NaRb3Cs4F8 (#166) by DFT-HSE06 -> computed VBM–CBM gap 7.29 eV
CoNd2BaO5 (#71) by DFT-HSE06 (remark: 4f levels left out) -> computed VBM–CBM gap 2.98 eV
Cd5CaSe6 (#12), lattice fixed to that of CaMg5Se6 by DFT-HSE06 -> computed VBM–CBM gap 1.12 eV
MnSi62S (R3m) by DFT-HSE06 -> computed VBM–CBM gap 0.29 eV
Sc4IrAg2Zn (R-3m) by DFT-HSE06 -> computed VBM–CBM gap 0.00 eV
SnCo2Mn (#123) by DFT-r2SCAN -> computed VBM–CBM gap 0.00 eV
LiAl2AsS2 (Cmc21) by DFT-HSE06 -> computed VBM–CBM gap 2.78 eV
TaK3O4 (#42) by DFT-HSE06 -> computed VBM–CBM gap 5.59 eV
C14H18CdO12S2 (#2) by DFT-HSE06 -> computed VBM–CBM gap 3.68 eV
BiScS3 (R3c) by HSE06 with spin-orbit coupling -> computed VBM–CBM gap 1.61 eV
CaSiP2O8 (C2/c), -3.6% uniaxial strain along [001] by DFT-PBEsol -> computed VBM–CBM gap 5.63 eV
Cd2AsI (#122) by DFT (LDA) -> computed VBM–CBM gap 0.56 eV